Simulation summary

[r²SCAN] Te (Pm-3m, cubic): unit cell volume (1 atom) = 32.40 Å³